Simulation summary

crystal & symmetry & method & isochoric heat capacity C_V at T = 50 K [J/(mol K)] & isochoric heat capacity C_V at T = 100 K [J/(mol K)] & isochoric heat capacity C_V at T = 200 K [J/(mol K)] & isochoric heat capacity C_V at T = 298 K [J/(mol K)] & isochoric heat capacity C_V at T = 600 K [J/(mol K)] & isochoric heat capacity C_V at T = 1000 K [J/(mol K)] \\
\hline
ordered Sr0.5Ca0.5Te0.5Se0.5 & #160 & r2SCAN+rVV10 & 21.0 & 38.2 & 46.4 & 48.2 & 49.4 & 49.8 \\